At the r²SCAN+rVV10 shifted to the HSE06 gap level, monoclinic Rb3Pb2USe6 in C2/m, monoclinic shows a n(0) of 2.54, a clamped-ion dielectric permittivity ε(∞) of 6.43, a RI at 589 nm of 2.92, a birefringence in the long-wavelength limit of 0.274, a birefringence at 589 nm of 0.548 and a photon energy at which the direct absorption coefficient reaches 1 μm⁻¹ of 2.12 eV.
According to r²SCAN shifted to the HSE06 gap, trigonal KNa2RhH6 in P-3m1, trigonal has a n(0) of 1.69, a clamped-ion dielectric permittivity ε(∞) of 2.86, a RI at 589 nm of 1.74, a birefringence in the long-wavelength limit of 0.013, a birefringence at 589 nm of 0.010 and an Abbe number of 19.
At the r²SCAN+rVV10 shifted to the HSE06 gap level, orthorhombic BaTm2S4 in Pnma, orthorhombic shows a n(0) of 2.34, a clamped-ion dielectric permittivity ε(∞) of 5.48, a RI at 589 nm of 2.45, a birefringence in the long-wavelength limit of 0.044, a birefringence at 589 nm of 0.057 and a photon energy at which the direct absorption coefficient reaches 1 μm⁻¹ of 3.46 eV.
According to r²SCAN+rVV10 shifted to the HSE06 gap, monoclinic Ni2MnS6 in C2/m, monoclinic has a n(0) of 4.16, a clamped-ion dielectric permittivity ε(∞) of 17.3, a RI at 589 nm of 4.00, a birefringence in the long-wavelength limit of 1.063, a birefringence at 589 nm of 0.637 and a photon energy at which the direct absorption coefficient reaches 1 μm⁻¹ of 0.87 eV.